First-principles data

Calculations on AlLiMo2O8 [P-1] with r²SCAN yield an orientationally averaged static dielectric constant ε(0) of 8.7, an average polar phonon energy of 76 meV and a mean energy of the phonon modes ⟨Eph⟩ of 52 meV.